Simulation summary

r²SCAN predicts that RbPBr6 (space group C2/m) has a lowest optical-branch frequency at the BZ center (negative for an imaginary mode) of 22.80 cm-1.

r²SCAN gives the v_Ge–F_i center in zinc-blende SiGe (chemically ordered alloy) (remark: v_Ge–F_i(+1) can rearrange into a lower defect; v_Ge–F_i can rearrange into a lower defect) a (1+/1−) level relative to the valence band maximum of -0.02 eV.

r2SCAN+U gives Rb2CuCr4O14·2H2O (space group No. 2) a mean atoms-in-molecules (AIM) basin volume for Rb of 26.6 Å3, a mean atoms-in-molecules (AIM) basin volume for Cu of 9.0 Å3, a mean atoms-in-molecules (AIM) basin volume for Cr of 7.3 Å3, a mean atoms-in-molecules (AIM) basin volume for O of 17.5 Å3 and a mean atoms-in-molecules (AIM) basin volume for H of 1.7 Å3.

HSE gives the Ba_Hf–Si_Hf center in monoclinic hafnium(IV) oxide (space group No. 14) (remark: shallow levels aren't counted) a lowest stable charge state of -2 e.

r²SCAN predicts that Ti5AgGa3 (space group P63/mcm) has a Ti–Ga nearest-neighbor distance of 2.58 angstrom, a distance between nearest silver atoms of 2.71 angstrom and a distance between nearest titanium atoms of 2.71 angstrom.

r²SCAN gives Sn2YLa3 (space group No. 72) a heat of formation of -0.73 eV/atom.

r²SCAN gives InZn3Ag4 (space group No. 71) a reflectance dip wavelength of 690 nm and a reflectivity at the bottom of the spectral dip of 73 %.

r²SCAN predicts that Zn8Fe4Zr (space group No. 139) has a DOS at the Fermi level of 0.61 per eV per atom.

HSE gives the Mn_Ta defect in B-ditantalum pentoxide (space group No. 15) a 300 K emission peak width (FWHM) for capture of a CBM electron by the -1 charge state of 0.81 eV.

r2SCAN+U+rVV10 predicts that FeI3Br4 (space group No. 44) has a heat of formation of -0.22 eV/atom.

r²SCAN gives LaMg2Cu2Sn2 (space group R-3m) a reflectance dip wavelength of 630 nm and a reflectivity at the bottom of the spectral dip of 40 %.

r2SCAN with HSE06 band edges gives the Tb_Y defect in In3YS6 (space group No. 11) (under the most favorable growth conditions for the defect) a formation energy in the +2 charge state with the Fermi level at the valence band maximum of -0.96 eV and a formation energy in the 0 charge state with the Fermi level at the valence band maximum of -0.01 eV.

r²SCAN predicts that Sn8FeCa4 (space group No. 25) has a Fe-projected spin moment magnitude from a calculation with spin-orbit coupling of 2.53 μB.

r²SCAN predicts that Hf4InSnC2 (space group P-6m2) has a calculated energy gap including spin-orbit interaction of 0.00 eV.

r²SCAN gives ZnBaSbTe4 (space group No. 49) a magnetic moment per atom of 0.00 μB per atom.

PBEsol+DMFT at 600 K with a fixed double counting predicts that ZnCo2Si (space group No. 225) has a magnetic-ion character at the poorer band edge in DMFT, set to 0 if gapless or if a wide band determines the gap of 0.00 %.

HSE gives RbPt2Se3 (space group R-3m) an atomic volume of 27.5 A^3/atom.

r²SCAN gives Ga3IrRhNiTi3 (space group No. 174) a DOS at EF with SOC of 0.20 per eV per atom.

r²SCAN gives Mg5TeSe4 (space group Immm) a mass density of 4.347 g/cm^3, an average nearest-neighbor distance of 2.724 angstrom, an a-axis length of 3.929 angstrom, a lattice parameter b of 5.579 angstrom, a unit-cell parameter c of 19.69 angstrom and a mean distance d_avg of the 6 nearest atoms from the Te site of 2.877 angstrom.

vdW-DF2 gives hexagonal magnesium boronitride a calculated width of the largest electronic gap close to EF of 1.449 eV and a calculated highest occupied to lowest unoccupied eigenvalue gap of 1.449 eV.

r²SCAN gives NiHfGe (space group No. 62) a mass density of 11.33 g/cm^3, a signed distance to the hull of all other phases (positive above) of 37 meV per atom, a cohesive energy per atom of 5.73 eV/atom and a DOS at EF of 0.12 per eV per atom.

r2SCAN+rVV10 gives amorphous Ge15Te50S35 (remark: a learned potential made the glass; the alloy has partly unmixed) a ρ of 4.46 g/cm^3.

r2SCAN+rVV10 predicts that MoInAuS4 (space group No. 7) has an atomic volume of 21.7 A^3/atom.

r²SCAN predicts that InAgScLa (space group No. 216) has an atomic volume of 25.8 A^3/atom.

r2SCAN+U predicts that CaV2O4 (space group P21/c) has a principal component of the electric field gradient at the calcium site of -1.30 ×10²¹ V/m², a ηQ(Ca) of 0.71, a Ca NQCC (absolute value) of 1.28 MHz and a frequency of the uppermost Ca NQR line of 0.260 MHz.

r²SCAN gives C6H20BGaO (space group No. 2) a bandgap (r2SCAN, SOC not included) of 6.17 eV.

r²SCAN gives Nb3SnS6 (space group No. 182) an imaginary dielectric function ε2 (interband only) at 3 eV of 11 and an imaginary dielectric function ε2 (interband only) at 5 eV of 13.

r²SCAN predicts that RhPt3Ge2 (space group Pmc21) has a real part of the dielectric function at 633 nm of 1.8 and an optical dielectric constant (imaginary part, 633 nm) of 23.

HSE06 + SOC predicts that holes in IrSbS4 (space group C2/m) has a thermoelectric power (TEP) at room temperature with doping of 1e+18 per cubic centimetre of 613 uV/K, a thermoelectric power (TEP) at room temperature with doping of 1e+19 per cubic centimetre of 418 uV/K, a thermoelectric power (TEP) at room temperature with doping of 1e+20 per cubic centimetre of 246 uV/K and a thermoelectric power (TEP) at room temperature with doping of 1e+21 per cubic centimetre of 125 uV/K.

r2SCAN+U predicts that CuSeO4·H2O (space group No. 2) has a H–O nearest-neighbor distance of 0.98 angstrom, a Se–O nearest-neighbor distance of 1.63 angstrom and a Cu–O nearest-neighbor distance of 1.94 angstrom.

r²SCAN gives ytterbium oxysulfide (space group No. 164) a S NQCC (absolute value) of 7.21 MHz and a frequency of the uppermost S NQR line of 3.61 MHz.

r²SCAN gives AlGeP (space group No. 156) (remark: signs depend on the cell's orientation) an electronic contribution to the Pockels coefficient r33 of 1.96 pm/V, an electronic contribution to the Pockels coefficient r13 of -0.39 pm/V, an electronic contribution to the Pockels coefficient r51 of -0.41 pm/V and an electronic contribution to the Pockels coefficient r22 of -0.22 pm/V.